compound & symmetry & theory & remark & result \\
\hline
RbCuSb2Cl8 & P-1 & r²SCAN+rVV10 & - & E_hull 42 meV/atom; cohesive energy of the solid 2.96 eV atom⁻¹; density 3.21 g/cm^3; formation energy with SOC -1.197 eV atom⁻¹ \\
K12Mg11AlTe12SCl11 & P1 & r²SCAN+rVV10 & - & magnetization M 0.00 μ_B/atom \\
melt-quenched amorphous SiYON (28.8 at.% Si, 11.2 at.% Y, 31.2 at.% O and 28.8 at.% N) & - & r²SCAN+rVV10 & a learned potential made the glass & c_v (harmonic, 100 K) 0.195 J/(g K); c_v (harmonic, 150 K) 0.315 J/(g K); c_v (harmonic, 200 K) 0.419 J/(g K); c_v (harmonic, 250 K) 0.505 J/(g K); c_v (harmonic, 300 K) 0.575 J/(g K); c_v (harmonic, 400 K) 0.679 J/(g K) \\
Y2Pt3AuSi4 & P-4m2 & r²SCAN & - & N(E_F) with SOC 0.36 per eV per atom \\